First-principles data

Within r2SCAN, Nb6ZnSn (space group Cmmm) is found to have a Sn 5p orbital occupancy per atom of 3.0 and a DOS-weighted average of E − EF over occupied Sn 5p states of -3.35 eV.

K4H2ClBr (space group P2/m) (at a pressure of 8 GPa) was studied in r2SCAN+D3(BJ) (remark: without LO-TO splitting), where its highest phonon wavenumber at q = 0 (without LO–TO splitting) equals 938 1/cm.

Ba2Pd6AuSb (space group C2/m) was studied in r2SCAN, where its closest Pd–Sb contact distance equals 2.58 angstrom, its closest Pd–Au contact distance equals 2.72 angstrom and its closest Ba–Pd contact distance equals 3.30 angstrom.

Within r2SCAN, chalcopyrite CuInSe2 (space group I-42d) is found to have a K0 of 61 GPa. Measurements on CuInSe2 (I-42d) find a bulk modulus of 62 GPa (chalcopyrite).

Ti2Mn2Ir2GaAl (space group C222) was studied in r2SCAN, where its calculated band gap Eg equals 0.1 eV.

CsCdPbAs2 (space group C2/m) was studied in r2SCAN+rVV10, where its nearest-neighbour As–As distance equals 2.40 angstrom, its closest Cd–As contact distance equals 2.65 angstrom, its closest Pb–As contact distance equals 2.80 angstrom and its closest Cs–As contact distance equals 3.62 angstrom.

Within r2SCAN, Y2MgNi2 (space group Immm) is found to have a lightness in the CIE L*a*b* color space of 79, a colour parameter a* of -1, a b* (CIELAB color) of 4 and a CIELAB chroma C* of 4.

CoRhBr6 (space group R-3) was studied in optPBE-vdW (remark: doubtful: it includes the strain energy of another functional's geometry), where its E_form equals -0.5 eV/atom.

Within r2SCAN, Sc3N2 (space group P-3m1) is found to have a K0 of 130 GPa.

MnIrPtAl (space group I-4m2) was studied in r2SCAN, where its Re(ε) at 633 nm equals 9.6 and its imaginary part of the relative permittivity at 633 nm equals 32.

Within HSE06, ZnAs2 (space group P21/c) is found to have a calculated lowest direct band-gap energy E_dir of 0.904 eV. In experiments on it, the band gap is 0.92 eV.

Mn2Fe7 (space group P-3m1) was studied in r2SCAN, where its Re(ε) at 633 nm equals -0.09 and its imaginary part of the relative permittivity at 633 nm equals 14.

Within r2SCAN with spin–orbit coupling, mobile electrons in CuRhS2 (space group R-3m) (remark: The undoped crystal's own electrons and holes change the coefficient by 10 μV/K or more up to 10¹⁹ per cm³ at 900 K, and the second set's often at heavier doping and lower temperature too. Those values hang on the gap, and on giving electrons and holes the same relaxation time. r2SCAN usually makes a gap too narrow. HSE06 gives these bands a gap of 1.65 eV) is found to have a Seebeck coefficient (1e+18 cm⁻³ doping, 600 K) of -612 μV K⁻¹, a Seebeck coefficient (1e+19 cm⁻³ doping, 600 K) of -417 μV K⁻¹, a Seebeck coefficient (1e+20 cm⁻³ doping, 600 K) of -227 μV K⁻¹ and a Seebeck coefficient (1e+21 cm⁻³ doping, 600 K) of -88 μV K⁻¹.

Within r2SCAN+rVV10 with HSE06 band edges, interstitial Sb in Ga2AlSb3 (space group I-4m2) (in the growth that favours it most) is found to have an E_form (EF at midgap) of 3.27 eV.

Sr2Ni2Cu (space group R-3m) was studied in r2SCAN+rVV10, where its EFG tensor eigenvalue Vzz for Sr equals -3.69 ×10²¹ V/m², its asymmetry parameter η of the Sr EFG tensor equals 0.00, its magnitude of CQ(Sr) equals 27.2 MHz, its frequency of the uppermost Sr NQR line equals 4.54 MHz, its EFG tensor eigenvalue Vzz for Ni equals 4.62 ×10²¹ V/m² and its asymmetry parameter η of the Ni EFG tensor equals 0.00.

Mg6NiPtPd4 (space group I4/mmm) (under uniaxial strain of -0.8% in the [001] direction) was studied in r2SCAN (remark: without LO-TO splitting), where its highest phonon wavenumber at q = 0 (without LO–TO splitting) equals 327 1/cm.

Sr2CaPN (space group P4/mmm) was studied in r2SCAN with spin–orbit coupling (remark: The undoped crystal's own electrons and holes change the coefficient by 10 μV/K or more up to 10¹⁹ per cm³ at 900 K, and the second set's often at heavier doping and lower temperature too. Those values hang on the gap, and on giving electrons and holes the same relaxation time. r2SCAN usually makes a gap too narrow. HSE06 gives these bands a gap of 1.06 eV), where its intrinsic carrier concentration ni at T = 600 K equals 3.8e+16 cm^-3 and its intrinsic carrier concentration ni at T = 900 K equals 7.1e+17 cm^-3.

Ca3IrAl3Ge2 (space group P-62m) was studied in r2SCAN, where its average atomic basin volume of calcium from Bader analysis equals 13.3 Å^3, its average atomic basin volume of iridium from Bader analysis equals 39.3 Å^3, its average atomic basin volume of aluminum from Bader analysis equals 11.8 Å^3 and its average atomic basin volume of germanium from Bader analysis equals 33.2 Å^3.

InGa5As6 (space group P3m1) was studied in PBEsol, where its lowest optical phonon frequency at Γ (imaginary shown as negative) equals 33.22 1/cm.

Pd13Se2 (space group P-1) was studied in r2SCAN, where its Pd 4d orbital occupancy per atom equals 9.3, its DOS-weighted average of E − EF over occupied Pd 4d states equals -2.47 eV, its Se 4p orbital occupancy per atom equals 4.0 and its DOS-weighted average of E − EF over occupied Se 4p states equals -5.63 eV.

Ga_Al in TiMo2Al (space group F-43m) (on 1 of 16 sublattice sites) was studied in r2SCAN, where its energy of substitution equals 0.1 eV.

gamma-indium sesquiselenide (space group P61) was studied in r2SCANh, where its net spin moment equals 0.0 μ_B/atom.

Within r2SCAN, Ca2LaPtO6 (space group P21/c) is found to have an average atomic basin volume of calcium from Bader analysis of 12.2 Å^3, an average atomic basin volume of lanthanum from Bader analysis of 18.0 Å^3, an average atomic basin volume of platinum from Bader analysis of 11.8 Å^3 and an average atomic basin volume of oxygen from Bader analysis of 13.8 Å^3.

C30H24N10O2 (space group P-1) was studied in r2SCAN+rVV10, where its calculated band gap Eg equals 2.1 eV.